Simulation summary

RuC$_2$ (space group Pmmn) by PBEsol => formation energy per atom 0.51 eV atom⁻¹
NaV$_2$F$_6$ (space group Pmn2$_1$) by r2SCAN+U => formation energy per atom -3.10 eV atom⁻¹
FePdCl$_6$ (space group C2) by r2SCAN+U+rVV10 => formation energy per atom -0.80 eV atom⁻¹
CoCO$_3$ (space group R$\bar{3}$c) by r2SCAN+U+rVV10 => formation energy per atom -1.51 eV atom⁻¹ [observed: formation enthalpy -172.7 kcal/mol (298 K)]
LiCd2BrCl4 (space group Cm) by r2SCAN+D4 => formation energy per atom -1.50 eV atom⁻¹
BSeCl (space group Pnma) by r2SCAN+rVV10 => formation energy per atom -0.58 eV atom⁻¹
Ni$_8$Rh$_3$Pd$_2$H$_5$ (space group C2/m) by r²SCAN => formation energy per atom 0.07 eV atom⁻¹
KLiF2 (space group C2/c) by r²SCAN => formation energy per atom -3.03 eV atom⁻¹